DFT results

* InNbNiSe$_{3}$ in P2$_{1}$/m, #11: r2SCAN g(E$_{F}$) 0.13 per eV per atom